{"compound": "cobalt boride (Co₅B₁₆)", "space_group": "Pmma, orthorhombic", "method": "r2SCAN", "1D u_rms(Co) at 0 K [Å]": 0.036, "1D u_rms(B) at 0 K [Å]": 0.053}
{"compound": "GeSe₂Zn", "space_group": "P3m1, trigonal", "method": "r2SCAN+rVV10", "1D u_rms(Zn) at 0 K [Å]": 0.049, "1D u_rms(Ge) at 0 K [Å]": 0.049, "1D u_rms(Se) at 0 K [Å]": 0.044}
{"compound": "barium zirconium titanium nitride (Ba₂ZrTiN₄)", "space_group": "P4mm, tetragonal", "method": "r2SCAN", "1D u_rms(Ba) at 0 K [Å]": 0.038, "1D u_rms(Zr) at 0 K [Å]": 0.032, "1D u_rms(Ti) at 0 K [Å]": 0.038, "1D u_rms(N) at 0 K [Å]": 0.060}
{"compound": "MgO₄Te", "space_group": "P2₁/c, monoclinic", "method": "r2SCAN", "1D u_rms(Mg) at 0 K [Å]": 0.051, "1D u_rms(Te) at 0 K [Å]": 0.027, "1D u_rms(O) at 0 K [Å]": 0.053}
{"compound": "TlPd3O4", "space_group": "Fm-3m", "method": "r2SCAN", "1D u_rms(Tl) at 0 K [Å]": 0.044, "1D u_rms(Pd) at 0 K [Å]": 0.032, "1D u_rms(O) at 0 K [Å]": 0.050}
{"compound": "molybdenum telluride (Mo₃Te₄)", "space_group": "R-3, rhombohedral", "method": "r2SCAN", "1D u_rms(Mo) at 0 K [Å]": 0.035, "1D u_rms(Te) at 0 K [Å]": 0.039}
{"compound": "GdCrO3", "space_group": "Pnma", "method": "r2SCAN+U", "1D u_rms(Gd) at 0 K [Å]": 0.031, "1D u_rms(Cr) at 0 K [Å]": 0.034, "1D u_rms(O) at 0 K [Å]": 0.053}
{"compound": "orthorhombic Ga₂Se₃", "space_group": "Imm2, orthorhombic", "method": "r2SCAN+rVV10", "1D u_rms(Ga) at 0 K [Å]": 0.045, "1D u_rms(Se) at 0 K [Å]": 0.044}
{"compound": "Ba₂SSe", "space_group": "Pmmn, orthorhombic", "method": "r2SCAN+rVV10", "1D u_rms(Ba) at 0 K [Å]": 0.040, "1D u_rms(Se) at 0 K [Å]": 0.046, "1D u_rms(S) at 0 K [Å]": 0.058}
{"compound": "AgHg₃O₆Sb", "space_group": "R-3c, rhombohedral", "method": "r2SCAN", "1D u_rms(Ag) at 0 K [Å]": 0.067, "1D u_rms(Hg) at 0 K [Å]": 0.037, "1D u_rms(Sb) at 0 K [Å]": 0.032, "1D u_rms(O) at 0 K [Å]": 0.061}
{"compound": "GaNOZn", "space_group": "Pca2₁, orthorhombic", "method": "r2SCAN", "1D u_rms(Zn) at 0 K [Å]": 0.041, "1D u_rms(Ga) at 0 K [Å]": 0.036, "1D u_rms(O) at 0 K [Å]": 0.052, "1D u_rms(N) at 0 K [Å]": 0.049}
{"compound": "iron indium fluoride (FeInF₆)", "space_group": "P-31c, trigonal", "method": "r2SCAN+U", "1D u_rms(Fe) at 0 K [Å]": 0.041, "1D u_rms(In) at 0 K [Å]": 0.036, "1D u_rms(F) at 0 K [Å]": 0.065}
{"compound": "AlWO4", "space_group": "P21/c", "method": "r2SCAN+U", "1D u_rms(Al) at 0 K [Å]": 0.043, "1D u_rms(W) at 0 K [Å]": 0.025, "1D u_rms(O) at 0 K [Å]": 0.051}
{"compound": "silver manganese chromium sulfide (AgMnCrS₄)", "space_group": "Imma, orthorhombic", "method": "r2SCAN", "1D u_rms(Ag) at 0 K [Å]": 0.044, "1D u_rms(Mn) at 0 K [Å]": 0.042, "1D u_rms(Cr) at 0 K [Å]": 0.043, "1D u_rms(S) at 0 K [Å]": 0.049}
{"compound": "CuInS₄Sn thiospinel", "space_group": "Imma, orthorhombic", "method": "r2SCAN", "1D u_rms(Cu) at 0 K [Å]": 0.053, "1D u_rms(In) at 0 K [Å]": 0.040, "1D u_rms(Sn) at 0 K [Å]": 0.038, "1D u_rms(S) at 0 K [Å]": 0.049}
{"compound": "copper zinc tin sulfide (Cu₂ZnSnS₄)", "space_group": "P-42m, tetragonal", "method": "r2SCAN", "1D u_rms(Cu) at 0 K [Å]": 0.053, "1D u_rms(Zn) at 0 K [Å]": 0.048, "1D u_rms(Sn) at 0 K [Å]": 0.038, "1D u_rms(S) at 0 K [Å]": 0.050}